Q: What does hybrid DFT (HSE06) give for Co2PdPt4 (space group I4mm, No. 107) (remark: another spin order may be lower)?
A: The magnetic moment per formula unit is 6.16 μB.

Task: estimate the DFT (LDA) result for MnS2 (space group P-3m1, No. 164) (remark: other calculations of this phase find no net moment).
Answer: magnetic moment per formula unit 2.32 μB